When MgPtSi in #62 is calculated with r²SCAN, the rms displacement at 298 K (Si, a) is 0.091 Å, the rms displacement at 298 K (Si, b) is 0.078 Å and the rms displacement at 298 K (Si, c) is 0.089 Å.
We ran r2SCAN+rVV10 on Y4BiAs3 in #194 and found that its calculated band gap is 0.00 eV.
When a (100)-oriented ScRuCoP2 surface in #119 (d_slab = 5.7 Å) is calculated with HSE06, the density of states within about 0.2 eV of the Fermi level is 0.407 states/eV per atom.
When K3BiNp2Se6 in #12 is calculated with HSE06, the calculated least direct gap is 2.50 eV.
We ran r²SCAN on a (101)-oriented Ba3TiO5 surface in #140 (outermost layer a half layer of O, subsurface O and Ba) and found that its outer atoms move out from slab middle (O) is -0.50 Å.
When valence-band holes in SrAlH5 in #57 is calculated with HSE06 + spin-orbit coupling, the highest power factor over relaxation time (300 K) is 22 ×10¹⁰ W/(m K² s), the highest power factor over relaxation time (600 K) is 45 ×10¹⁰ W/(m K² s) and the highest power factor over relaxation time (900 K) is 60 ×10¹⁰ W/(m K² s).
We ran r²SCAN on RuIr3 in #221 and found that its interband ε2 (3 eV) is 21 and its interband ε2 (5 eV) is 6.9.
When Zr6CN3 in #146 is calculated with r²SCAN, the interband ε2 (3 eV) is 11 and the interband ε2 (5 eV) is 9.3.
When Y2SiTe in #166 is calculated with r2SCAN+rVV10, the volume is 27.3 Å³ per atom.
We ran r2SCAN with HSE06 band edges on Co on Zr's site in Mg4ZrN4 in P-1 and found that its transition level above valence band (+3/+2) is 0.03 eV, its transition level below conduction band (+3/+2) is 2.38 eV, its transition level above valence band (+2/+1) is 0.45 eV, its transition level below conduction band (+2/+1) is 1.96 eV, its transition level above valence band (+1/0) is 1.11 eV and its transition level below conduction band (+1/0) is 1.30 eV.
When LaMg3Sb3 in #148 (evaluated at temperature T = 300 K) is calculated with r2SCAN+rVV10, the cubic forces at classical thermal displacements percent of harmonic is 21, the four phonon percent of heat carrying phonons scattering is 5 and the tunnelling percent of conductivity is 3.
When KLiPbO2 in #12 is calculated with r2SCAN+rVV10, the exfoliation energy is 19.9 meV/Å², the exfoliation energy is 46 meV/atom and the exfoliation energy from a better stacking is 20.1 meV/Å².
When Ca5Ni4 in #12 is calculated with r²SCAN, the interband ε2 (0.5 eV) is 47, the interband ε2 (0.75 eV) is 30, the interband ε2 (1 eV) is 25, the interband ε2 (1.25 eV) is 22, the interband ε2 (1.5 eV) is 18 and the interband ε2 (2 eV) is 15.
We ran r²SCAN on ErMoO4Br in P-1 and found that its nearest neighbours (Mo–O) is 1.74 Å, its nearest neighbours (Er–O) is 2.22 Å and its nearest neighbours (Er–Br) is 2.86 Å.
We ran r²SCAN on Rb4AuSb in #15 and found that its electrons per atom (filled shells, Rb 4p) is 6.0, its band centre from the valence band top (filled shells, Rb 4p) is -12.37 eV, its electrons per atom (filled shells, Au 5d) is 9.9, its band centre from the valence band top (filled shells, Au 5d) is -3.48 eV, its electrons per atom (filled shells, Sb 5s) is 1.8 and its band centre from the valence band top (filled shells, Sb 5s) is -7.28 eV.
We ran r2SCAN + spin-orbit coupling on Sr9As4S15 in #160 and found that its r2SCAN gap with the coupling is 2.22 eV.
When MgAl in #88 is calculated with r²SCAN, the quadrupole coupling size (Al) is 2.34 MHz and the highest NQR line (Al) is 0.641 MHz.
When Al incorporated on the Si sublattice (AlSi) in FeSi-type RuSi in #198 is calculated with a hydrogen-like model (on r2SCAN's band mass) (remark: a hydrogen-like estimate), the defect's acceptor level, above the valence-band top is 0.01 eV and the defect's deepest level, from the nearer band edge is 0.01 eV.
We ran r2SCAN+U on LiMnTiO4 in #15 and found that its magnetic moment is 0.00 μB per atom.
When zavaritskite (BiOF) is calculated with r²SCAN, the rms displacement at 298 K (Bi, c) is 0.080 Å, the rms displacement at 298 K (Bi, perpendicular to c) is 0.087 Å, the rms displacement at 298 K (O, c) is 0.095 Å, the rms displacement at 298 K (O, perpendicular to c) is 0.091 Å, the rms displacement at 298 K (F, c) is 0.132 Å and the rms displacement at 298 K (F, perpendicular to c) is 0.132 Å.
We ran LDA on NiCoO2 in #166 (remark: without LO-TO splitting) and found that its highest zone-center phonon is 740 cm⁻¹.
We ran r²SCAN on CaAuIn5 in #123 and found that its permittivity at 633 nm (ε1) is -18 and its permittivity at 633 nm (ε2) is 22.
When holes in tetragonal Ruddlesden-Popper Sr3Hf2O7 in I4/mmm is calculated with r2SCAN + spin-orbit coupling, the Seebeck coefficient at 300 K (doping 1e+18 per cm³) is 634 μV/K, the Seebeck coefficient at 300 K (doping 1e+19 per cm³) is 436 μV/K, the Seebeck coefficient at 300 K (doping 1e+20 per cm³) is 245 μV/K and the Seebeck coefficient at 300 K (doping 1e+21 per cm³) is 116 μV/K.
We ran r2SCAN + spin-orbit coupling on Ti2Ni2InSb in #122 (remark: The undoped crystal's own electrons and holes change the coefficient by 10 μV/K or more up to 10¹⁹ per cm³ at 600 K and up to 10²⁰ at 900 K, and the second set's often at heavier doping and lower temperature too. Those values, of which some even have their sign reversed, hang on the gap, and on giving electrons and holes the same relaxation time. HSE06 gives these bands a gap of 0.60 eV) and found that its undoped conductivity over relaxation time (a, 300 K) is 0.00023 ×10¹⁸ per Ω m s, its undoped conductivity over relaxation time (a, 600 K) is 0.11 ×10¹⁸ per Ω m s, its undoped conductivity over relaxation time (a, 900 K) is 1.0 ×10¹⁸ per Ω m s, its undoped conductivity over relaxation time (c, 300 K) is 0.00024 ×10¹⁸ per Ω m s, its undoped conductivity over relaxation time (c, 600 K) is 0.11 ×10¹⁸ per Ω m s and its undoped conductivity over relaxation time (c, 900 K) is 1.0 ×10¹⁸ per Ω m s.